Simulation summary

DFT (r2SCAN) run on LiMg32Pt16Sn15 (Fmm2) finished: unit-cell volume = 4966 Å³, number of atoms in the cell = 256
DFT (r2SCAN) run on InCrS3 (R3c) finished: unit-cell volume (hexagonal axes) = 583.8 Å³, number of formula units Z = 6, volume per atom = 19.46 Å³
DFT (PBEsol) run on K4SeSO6 (P3m1) finished: unit-cell volume (12 atoms) = 220.3 Å³, volume per atom = 18.35 Å³
DFT (r2SCAN) run on Y3Mg3CuAgAl (P-6) finished: unit-cell volume = 205.9 Å³, number of atoms in the cell = 9, volume per atom = 22.88 Å³
GAM run on HfTa2 (P-62m) finished: unit-cell volume = 119.1 Å³, number of atoms in the cell = 6
DFT (PBEsol) run on CuAsSe4 (C2/m) finished: unit-cell volume (Z = 2) = 232.1 Å³
r²SCAN+D3(BJ)-ATM run on Ti3WO8 (Immm) finished: unit-cell volume (Z = 2) = 255.1 Å³
DFT (r2SCAN) run on KTcS4 (I41/a) finished: unit-cell volume (Z = 4) = 693.7 Å³, volume per atom = 28.90 Å³
DFT (r2SCAN) run on Cd2Zn2S3Te (P3m1) finished: unit-cell volume = 197.4 Å³, number of formula units Z = 1
PET-OMAD-S (machine-learned potential) run on Y5PdIn4 (P4/mmm) finished: unit-cell volume (10 atoms) = 245.0 Å³
rVV10 run on C2H4Sb4 (Cc) finished: unit-cell volume = 803.7 Å³, number of atoms in the cell = 40
r²SCAN+rVV10 run on CdSbP (C2) finished: unit-cell volume (Z = 4) = 315.1 Å³
PET-OMAD-S (machine-learned potential) run on LiNi2P2 (I4/mmm) finished: unit-cell volume = 126.5 Å³, number of atoms in the cell = 10
rev-vdW-DF2 run on HfPtO4 (C2/m) finished: unit-cell volume (Z = 2) = 146.0 Å³
vdW-DF-cx run on TiMo (Pm-3m) finished: unit-cell volume = 30.65 Å³, number of formula units Z = 1, volume per atom = 15.32 Å³
DFT (r2SCAN) run on Ti2Ni9In (P4/mmm) finished: unit-cell volume (Z = 1) = 141.4 Å³
vdW-DF3-opt2 run on L10 iron platinum (P4/mmm) finished: unit-cell volume = 27.26 Å³, number of atoms in the cell = 2
DFT (r2SCAN) run on ordered Sn0.125Si0.25Ge0.625 (P-42m) finished: unit-cell volume (8 atoms) = 187.2 Å³
DFT (r2SCAN) run on CsNaReH9 (Pnma) finished: unit-cell volume (48 atoms) = 572.6 Å³, volume per atom = 11.93 Å³
r²SCAN+U+rVV10 run on FeCr2Br6 (Pnnm) finished: unit-cell volume = 471.8 Å³, number of formula units Z = 2
PET-OMat-S (machine-learned potential) run on Nb2Ni7 (C2/m) finished: unit-cell volume = 219.1 Å³, number of formula units Z = 2
DFT (r2SCAN) run on Na2Cd11 (Pm-3) finished: unit-cell volume = 887.6 Å³, number of formula units Z = 3
SevenNet-l3i5 (machine-learned potential) run on Cs2Cu2Cd2Se3S (Cm) finished: unit-cell volume (20 atoms) = 614.5 Å³
PET-OMAD-S (machine-learned potential) run on WHfN2 (P-6m2) finished: unit-cell volume (Z = 1) = 43.09 Å³
SCAN run on zabuyelite (lithium carbonate) finished: unit-cell volume = 229.2 Å³, number of atoms in the cell = 24
PET-OMat-S (machine-learned potential) run on ScIn2AlGaN5 (Cm) finished: unit-cell volume = 273.7 Å³, number of formula units Z = 2
DFT (r2SCAN) run on MgLaZn (P-62m) finished: unit-cell volume (9 atoms) = 227.3 Å³
r²SCAN+SOC run on TiPtSi2 (Cmcm) finished: unit-cell volume = 245.6 Å³, number of atoms in the cell = 16, volume per atom = 15.35 Å³
DFT (r2SCAN) run on dititanium nitride (P63/mmc) finished: unit-cell volume (Z = 2) = 75.00 Å³
GFN1-xTB (tight binding) run on ordered MoS0.25Se1.75 (P3m1) (remark: doubtful: it relaxed to a cell whose proportions differ from the given one's by over 8%) finished: unit-cell volume = 239.5 Å³, number of atoms in the cell = 12, volume per atom = 19.96 Å³
hybrid DFT (HSE06) run on LiSe8 (C2) finished: unit-cell volume (18 atoms) = 524.6 Å³
DFT (PBEsol) run on ScLuO3 (P3m1) finished: unit-cell volume (Z = 1) = 57.73 Å³, volume per atom = 11.55 Å³